{"compound": "Pd₂NiSn", "space_group": "P4/mmm, tetragonal", "method": "HSE", "conventional cell volume (Z = 1) [Å³]": 59.56}
{"compound": "Ba3CeScS6", "space_group": "R-3c", "method": "r2SCAN+rVV10", "conventional cell volume (hexagonal axes, Z = 6) [Å³]": 1783}